{"compound": "silver tin telluride Ag2SnTe3", "space_group": "Cc", "method": "r2SCAN+rVV10", "bulk modulus [GPa]": 40}
{"compound": "MoB/Ga2AsP(001) contact", "method": "DFT-r2SCAN", "interfacial energy [J/m^2]": 1.86}
{"compound": "Ti2CAs", "space_group": "P63/mmc", "method": "HSE03", "computed electronic band gap [eV]": 0.0}
{"compound": "mercury antimonide HgSb2", "space_group": "P-3m1", "method": "DFT-r2SCAN", "λe-ph": 0.78, "percentage of the electron-phonon coupling constant λ from the three lowest branches [%]": 56, "SC transition temperature (Tc) [K]": 2.4, "Tc^aniso [K]": 2.4, "superconducting transition temperature from the McMillan formula [K]": 2.6, "Allen-Dynes superconducting critical temperature [K]": 2.7}